{"formula": "RbNaCoMnSe3", "sg": "P21/m, #11", "xc": "r2SCAN meta-GGA", "formation energy [eV atom⁻¹]": -1.0}